AgScS2 (R-3m) was studied in HSE06, where its cell volume V (hexagonal axes, 12 atoms) equals 234.8 Å³.

Within PET-OMat-S (machine-learned potential), hcp In (P63/mmc) is found to have a conventional cell volume of 55.56 Å³ and a number of atoms in the cell of 2.

hexagonal iridium boride Ir₂B₃ (P6₃/mmc) was studied in SCAN, where its conventional cell volume (Z = 2) equals 99.96 Å³.

hexagonal TiW₃S₄Se₄ (P6̄m2) was studied in PBE+D3(BJ), where its unit cell volume equals 225.5 Å³ and its number of atoms in the cell equals 12.